Calculated properties

Crystal	Space group	Functional	Cell volume V (128 atoms) [Å³]	Volume per atom [Å³]
Sc32AuSb31	Im-3m	DFT-PBEsol	2899	22.65